Calculated properties

MS-PBEl gives Bi2PY3 (P-3m1) a unit-cell volume of 170.0 Å³ and a number of atoms in the cell of 6.
PBEsol gives ordered Mg0.5Cd0.5O (P-4m2) a cell volume (4 atoms) of 55.46 Å³.
r²SCAN+rVV10 predicts that Zn2InAsTe2 (P3m1) has a cell volume V of 169.0 Å³ and a number of formula units Z of 1.
r2SCAN predicts that LaN5Sr3W (P21/m) has a cell volume of 381.8 Å³ and a number of formula units Z of 2.